- rhombohedral PbLiP [R$\bar{3}$m, rhombohedral]: r2SCAN+rVV10 shifted to the HSE06 gap ordinary index n$_o$ at 589 nm (E ⊥ c) 4.59, refractive index n$_c$ at 589 nm 3.61
- tavorite lithium iron hydroxyphosphate: r2SCAN+U compression modulus 95 GPa